We ran DFT-r2SCAN on Gd2Co2I in P-6m2 and found that its mean Bader effective charge QB of Gd is 1.43 e, its mean Bader effective charge QB of Co is -1.00 e and its mean Bader effective charge QB of I is -0.86 e.
When VSb(SeO3)4 in P21/c is calculated with DFT-r2SCAN, the mean Bader effective charge QB of V is 2.01 e, the mean Bader effective charge QB of Sb is 3.12 e, the mean Bader effective charge QB of Se is 2.11 e and the mean Bader effective charge QB of O is -1.13 e.